Calculated properties

optPBE-vdW run on AuSn (P2_1/m) finished: unit cell volume (Z = 2) = 93.64 Å³
DFT (PBEsol) run on Hf3ZrC4 (Pmmm) finished: unit cell volume = 98.72 Å³, number of formula units Z = 1, volume per atom = 12.34 Å³